First-principles data

CsCl-type TlI (Pm-3m, cubic) was studied in hybrid DFT (HSE06), where its unit cell volume (Z = 1) equals 77.38 Å³.
Within DFT-PBEsol, La3S4 (Cmmm, orthorhombic) is found to have a volume of the conventional unit cell (Z = 2) of 393.2 Å³ and a volume per atom of 28.08 Å³.
Within DFT (r2SCAN), Ba2RhTaO6 (P4/mmm, tetragonal) is found to have a unit cell volume of 134.2 Å³, a number of atoms in the cell of 10 and a volume per atom of 13.42 Å³.
CoSi9 (P-3m1, trigonal) was studied in DFT (r2SCAN), where its unit-cell volume equals 351.2 Å³, its number of formula units Z equals 2 and its volume per atom equals 17.56 Å³.
W4Cu3 (P6/mmm) was studied in DFT (r2SCAN), where its conventional cell volume (Z = 1) equals 97.08 Å³ and its volume per atom equals 13.87 Å³.
Within DFT-PBEsol, double perovskite Cs2AgInBr6 is found to have a unit cell volume of 1300 Å³ and a number of formula units Z of 4.
Within DFT (r2SCAN), TlAu(CN)4 (I41/a, tetragonal) is found to have a conventional cell volume of 770.4 Å³ and a number of formula units Z of 4.
KSbSe2 (P4/mbm) was studied in MS1, where its conventional cell volume equals 241.7 Å³, its number of formula units Z equals 2 and its volume per atom equals 30.21 Å³.